Formula & Method & Remark & Result \\
\hline
CdBr2/GaGeTe vdW heterojunction & r²SCAN+rVV10 with HSE06 band edges & this method failed a lab check: barrier for holes & ΔE_v (GaGeTe relative to CdBr2) 2.59 eV \\
GaS/MoS2 vdW heterojunction & r²SCAN+rVV10 with HSE06 band edges & this method failed a lab check: barrier for holes & ΔE_v (MoS2 relative to GaS) 0.582 eV \\
Mo0.75W0.25Se2 on HfSe2 & r²SCAN+rVV10 with HSE06 band edges & this method failed a lab check: barrier for holes & ΔE_v (HfSe2 relative to Mo0.75W0.25Se2) -0.318 eV \\
WSi2N4/phosphorene vdW heterojunction & r²SCAN+rVV10 with HSE06 band edges & this method failed a lab check: barrier for holes & ΔE_v (phosphorene relative to WSi2N4) 0.325 eV \\